Computed values

[r2SCAN+rVV10] strontium bismuth oxide Sr4Bi2O (space group No. 139): Pugh's ratio B/G = 1.47, v_l = 3.72 km/s, transverse sound velocity = 2.22 km/s, Debye velocity = 2.46 km/s, Debye temperature (Θ_D) = 233 K, minimum lattice contribution to the thermal conductivity = 0.46 W/mK
[r2SCAN] TaFeCoNi intermetallic (space group No. 47) (remark: metallic, and in good metals electrons carry most of the heat): Pugh's ratio B/G = 1.97, v_l = 5.60 km/s, transverse sound velocity = 3.08 km/s, Debye velocity = 3.44 km/s, Debye temperature (Θ_D) = 445 K, minimum lattice contribution to the thermal conductivity = 1.2 W/mK
[r2SCAN] monoclinic erbium oxyhydroxide: Pugh's ratio B/G = 1.91, v_l = 5.23 km/s, transverse sound velocity = 2.91 km/s, Debye velocity = 3.24 km/s, Debye temperature (Θ_D) = 439 K, minimum lattice contribution to the thermal conductivity = 1.3 W/mK
[r2SCAN] Ba2Zn6Ge3 (space group P-62m) (remark: metallic, and in good metals electrons carry most of the heat): Pugh's ratio B/G = 1.63, v_l = 3.98 km/s, transverse sound velocity = 2.31 km/s, Debye velocity = 2.56 km/s, Debye temperature (Θ_D) = 275 K, minimum lattice contribution to the thermal conductivity = 0.62 W/mK
[r2SCAN] Y2Ni3AgSn4 intermetallic (space group No. 115) (remark: metallic, and in good metals electrons carry most of the heat): Pugh's ratio B/G = 3.60, v_l = 4.26 km/s, transverse sound velocity = 1.92 km/s, Debye velocity = 2.16 km/s, Debye temperature (Θ_D) = 237 K, minimum lattice contribution to the thermal conductivity = 0.61 W/mK
[r2SCAN] Sc3Ru2PdGa3 (space group P-62m) (remark: metallic, and in good metals electrons carry most of the heat): Pugh's ratio B/G = 4.50, v_l = 4.82 km/s, transverse sound velocity = 1.99 km/s, Debye velocity = 2.26 km/s, Debye temperature (Θ_D) = 262 K, minimum lattice contribution to the thermal conductivity = 0.75 W/mK
[r2SCAN+rVV10] Bi4Se5S (space group C2/m): Pugh's ratio B/G = 1.68, v_l = 2.96 km/s, transverse sound velocity = 1.70 km/s, Debye velocity = 1.89 km/s, Debye temperature (Θ_D) = 182 K, minimum lattice contribution to the thermal conductivity = 0.37 W/mK
[r2SCAN+U] Sr2V3O9 (space group Cc): Pugh's ratio B/G = 2.27, v_l = 5.82 km/s, transverse sound velocity = 3.07 km/s, Debye velocity = 3.43 km/s, Debye temperature (Θ_D) = 431 K, minimum lattice contribution to the thermal conductivity = 1.2 W/mK